Q: What does r2SCAN meta-GGA give for Ba3In2MoO9 (P-3m1)?
A: The hole Fröhlich parameter α$_{h}$ is 4.49, the polaron binding energy for holes is 292 meV and the averaged LO-phonon energy E$_{LO}$ is 61 meV.

Task: estimate the r²SCAN+U result for Mg2FeO4 (Fd-3m).
Answer: bare intraband plasma frequency ħω_p 1.84 eV, lowest plasmon energy ħω_pl 1.94 eV, width Δ(ħω) of the transparency band above the plasmon 1.88 eV, fraction of incident sunlight absorbed by an opaque specimen 60 %, visible transmittance T$_{vis}$ at a film thickness of 10 nm 98 % and average interband ε₂ between 800 and 2500 nm 7.3

Q: What does HSE06+SOC give for the Ge/Ga$_{0.4375}$Al$_{0.5625}$As interface, coherently strained to (110)-oriented Ge?
A: The valence band discontinuity ΔE$_{v}$ (positive if higher in the first layer) is 0.949 eV, the calculated band gap E$_{g}$ of the first layer is 0.716 eV and the calculated band gap E$_{g}$ of the second layer is 1.94 eV.

Task: estimate the r2SCAN meta-GGA result for Rb$_{2}$BiPaO$_{6}$ (Fm$\bar{3}$m).
Answer: calculated E$_{g}$^dir 1.96 eV and calculated E$_{gap}$ with SO coupling 1.69 eV

In the lab, BiAsO4 (phase not stated) shows a density of 7.14 g/cm³.
Task: estimate the r2SCAN meta-GGA result for bismuth arsenate (I4$_{1}$/amd).
Answer: crystallographic density D$_{x}$ 6.76 g/cc, energy relative to the most stable decomposition products 17 meV per atom and atomization energy per atom 4.16 eV per atom

Q: What does r2SCAN meta-GGA give for Mg$_{14}$ZnIn (P4/mmm)?
A: The elastic stiffness C11 is 73.4 GPa, the elastic stiffness C12 is 16.9 GPa, the elastic stiffness C13 is 35.1 GPa, the elastic stiffness C33 is 54.7 GPa, the elastic stiffness C44 is 27.3 GPa and the elastic stiffness C66 is 14.9 GPa.

Task: estimate the r2SCAN meta-GGA result for the (010) surface of AgZnGaSe3 (Cm).
Answer: surface energy per unit area 0.31 J m-2

Task: estimate the r2SCAN meta-GGA result for CsZn4(BO3)3 (P2/c).
Answer: elastic stiffness C44 36.9 GPa, elastic stiffness C55 32.4 GPa, elastic stiffness C66 24.4 GPa, elastic stiffness C15 22.3 GPa, elastic stiffness C25 8.0 GPa and elastic stiffness C35 26.6 GPa

Q: What does r2SCAN meta-GGA give for Mg$_{6}$Ir$_{2}$Cu (P$\bar{3}$m1)?
A: The Ir 5d projected DOS at the Fermi level (states/eV per Ir atom) is 0.57 and the Cu 3d projected DOS at the Fermi level (states/eV per Cu atom) is 0.084.

Q: What does r²SCAN+D3(BJ) give for Hf$_{3}$S$_{4}$Te$_{2}$ (C2/m)?
A: The bulk elastic modulus is 27 GPa.

Measurements on PbS (Fm-3m) find a surface ionisation energy of 5 eV (photoemission threshold) and a surface electron affinity of 4.6 eV (300 K).
Q: What does r²SCAN+rVV10 give for the (100) surface plane of galena (lead sulfide) (Fm$\bar{3}$m) (atoms: as cut)?
A: The surface ionisation potential from a semi-local functional is 4.18 eV and the surface electron affinity (semilocal DFT) is 3.74 eV.

Task: estimate the DFT (PBEsol) result for Mo2IrSi3 (P4/mmm) (+2% biaxial strain in the (110) plane).
Answer: cell volume per atom 13.7 Å³ per atom

Task: estimate the SevenNet-l3i5 (machine-learned potential) result for Ca3AlN (Pm-3m).
Answer: lowest zone-center optical phonon frequency (negative if imaginary) 132.4 cm-1

Task: estimate the r2SCAN meta-GGA result for Nb$_{5}$W$_{4}$ (I4/mmm).
Answer: mean interband contribution to Im ε between 800 and 2500 nm 39.4, volume-normalized absorption cross-section of a small spherical particle in water, averaged over λ = 700–1350 nm 4.2 μm² per μm³ and volume-normalized absorption cross-section of a small spherical particle in water, averaged over λ = 400–700 nm 11.5 μm² per μm³

Q: What does r2SCAN meta-GGA give for CsPtH$_{2}$F$_{8}$ (P$\bar{1}$)?
A: The modulus of the Pt atomic spin moment with SO coupling is 0.30 μB.

Task: estimate the r²SCAN+rVV10 result for RbKHfTe3 (P21/m).
Answer: occupied Te 5s band centre relative to the VBM -10.41 eV, 5p orbital population per Te atom (occupied states) 4.8 and occupied Te 5p band centre relative to the VBM -1.94 eV

Task: estimate the r²SCAN+rVV10 result for CsHo2Ag3Te5 (Cmcm).
Answer: Cs RMS displacement per axis at 0 K 0.048 angstrom, Ag RMS displacement per axis at 0 K 0.051 angstrom, Ho RMS displacement per axis at 0 K 0.039 angstrom and Te RMS displacement per axis at 0 K 0.040 angstrom

Task: estimate the r²SCAN+U result for KFe$_{2}$(HSeO$_{3}$)(SeO$_{3}$)$_{3}$ (P2).
Answer: magnetization M 0.00 μB/atom

Task: estimate the r2SCAN meta-GGA result for Ba$_{5}$Mg$_{4}$In (P4/mmm).
Answer: bare intraband plasma frequency ħω_p 3.23 eV, smallest principal Drude plasma energy ħω_p 2.55 eV, lowest plasmon energy ħω_pl 8.50 eV, Q$_{LSP}$ (−ε′/ε″) at 633 nm 0.23, fraction of incident sunlight absorbed by an opaque specimen 41 % and visible transmittance T$_{vis}$ at a film thickness of 10 nm 36 %

Task: estimate the r2SCAN meta-GGA result for AgSO3F (P21).
Answer: hole effective mass along b 2.4 m0, a-axis hole effective mass 6.5 m0 and out-of-plane hole effective mass (⊥ ab) 33 m0

Q: What does r²SCAN+SOC give for free carriers (electrons) in CdAlAsSe (R3m)?
A: The maximum S²σ/τ at 900 K for abs(S) ≥ 100 μV/K is 7.0 ×10¹⁰ W/(m K² s).

Task: estimate the r2SCAN meta-GGA result for the Mössbauer signal from 121Sb nuclei in UPdSb (P6$_{3}$/mmc).
Answer: antimony isomer shift referenced to InSb 2.03 mm/s, Mössbauer quadrupole coupling of antimony 4.11 mm/s, EFG V$_{zz}$ (Sb) -9.39 ×10²¹ V/m² and EFG asymmetry (Sb) 0.06

Task: estimate the r2SCAN meta-GGA result for Sc4Ga2S (C2/m).
Answer: absolute value of the nuclear quadrupole coupling constant of sulfur 2.11 MHz and highest-frequency S NQR line 1.15 MHz

Task: estimate the r²SCANh result for Hg$_{2}$SnSiP$_{4}$ (I$\bar{4}$).
Answer: cell volume per atom 23.1 Å³ per atom

Task: estimate the r2SCAN meta-GGA result for Zr$_{5}$Mn$_{4}$Ir (P4/mmm).
Answer: volume-normalized absorption cross section of a small nanosphere in water (400–700 nm) 14 μm²/μm³ and volume-normalized absorption cross section of a small nanosphere in water (700–1350 nm) 3.7 μm²/μm³

Q: What does r2SCAN meta-GGA give for ScNiRuIn (Pmmm)?
A: The calculated bandgap is 0.00 eV.

In the lab, unstrained TiO2 (anatase, I41/amd) shows a hole mass of 0.8 m_e.
Task: estimate the DFT (PBEsol) result for ramsdellite titanium dioxide (Pnma) (uniaxially strained by +1.5% along [010]).
Answer: m$_{h}$* (harmonic average over directions) 1.669 m0, E$_{strained}$ − E$_{unstrained}$ 2.620 meV per atom and σ$_{uniaxial}$ (tensile > 0) 4.917 GPa

Q: What does HSE06 hybrid DFT give for a neutral N interstitial in Y6Sb5Se (C2/m) (36-atom cell)?
A: The near-Fermi-level density of states (DOS, window half-width ≈ 0.4 eV) is 0.156 states/eV per atom.

Q: What does r²SCAN+rVV10 with HSE06 band edges give for the R$\bar{3}$m Ba$_{3}$V$_{2}$O$_{8}$(0001)/R$\bar{3}$c Al$_{2}$O$_{3}$(0001) interface?
A: The valence band discontinuity ΔE$_{v}$ (positive if higher in the film) is 0.02 eV and the conduction band discontinuity ΔE$_{c}$ (positive if higher in the film) is -2.84 eV.

Q: What does r²SCAN shifted to the HSE06 gap give for YPd$_{2}$F$_{11}$ (I4/mcm)?
A: The index of refraction at 589 nm for light polarized perpendicular to the c-axis is 1.89 and the refractive index along the c axis at 589 nm is 1.77.

Q: What does r²SCAN+rVV10 give for Immm Li$_{2}$PdO$_{2}$(001) with a P3$_{2}$21 SiO$_{2}$(01$\bar{1}$1) overlayer?
A: The shortest distance across the interface is 1.64 angstrom.

Q: What does r²SCAN+rVV10 give for CaSb$_{2}$F$_{12}$ (C2) (remark: without LO-TO splitting)?
A: The highest-frequency Γ mode without LO–TO splitting is 707 cm-1.